First-principles data

| Formula | Space group | Method | E_above_hull [meV per atom] | Cohesive energy (E_coh) [eV/atom] | Density ρ [g/cm3] | Formation energy per atom including spin-orbit coupling [eV/atom] |
|---|---|---|---|---|---|---|
| triclinic AuSbF6 | P-1, #2 | r²SCAN | 50 | 3.37 | 5.48 | -1.943 |